Computed values

With r²SCAN+rVV10, we obtain for monoclinic PbN2H6F2 (space group C2/m, no. 12) a 6s orbital population per Pb atom (occupied states) of 1.9, a centre of gravity of the occupied Pb 6s states with respect to the top of the valence band of -5.42 eV, a 6p orbital population per Pb atom (occupied states) of 0.8, a centre of gravity of the occupied Pb 6p states with respect to the top of the valence band of -3.44 eV, a 2p orbital population per N atom (occupied states) of 4.3 and a centre of gravity of the occupied N 2p states with respect to the top of the valence band of -4.95 eV.